tetragonal AgInTiZn (No. 99) was studied in HSE06, where its unit cell volume (Z = 1) equals 70.21 Å³ and its volume per atom equals 17.55 Å³.